First-principles data

Crystal & Symmetry & Case & Method & Binding energy from the valence band top [eV] & Binding energy shift [eV] & Initial state part of the shift [eV] & Screening part of the shift [eV] \\
\hline
LiNbO3-type MgTiO3 & R3c & O 1s core level, reference: IrO2, in space group 136 & r2SCAN & 527.50 & -2.50 & -4.01 & 1.51 \\